Calculations on monoclinic NaLiSb2S4 (space group #5) with DFT (r2SCAN) yield a unit cell volume of 370.2 Å³ and a number of formula units Z of 2.
With DFT (r2SCAN), we obtain for cubic Pd2CuSn (space group #225) a conventional cell volume of 247.1 Å³ and a number of atoms in the cell of 16.
With DFT-LDA, we obtain for VSi (space group P213) a volume of the unit cell (Z = 4) of 101.8 Å³ and a volume per atom of 12.72 Å³.
Calculations on NbRu3C (space group Pm-3m) with DFT (r2SCAN) yield a unit cell volume (5 atoms) of 65.45 Å³.